DFT results

- BiNiIn2O6 in R3: r²SCAN+U site moments (Bi) -0.09 μB, site moments (Ni) 1.67 μB
- Cu3AsS3Se in Cm: r²SCAN-L density of states within about 0.4 eV of the Fermi level 0.269 states/eV per atom
- MnNi6Zn in P4/mmm, No. 123: r2SCAN meta-GGA log moment slope with log volume 0.69, hydrostatic bulk modulus 191 GPa
- MnSbS2Cl in Pnma, No. 62: r²SCAN+rVV10 elastic constant (C44) 33.5 GPa, elastic constant (C55) 26.0 GPa, elastic constant (C66) 27.8 GPa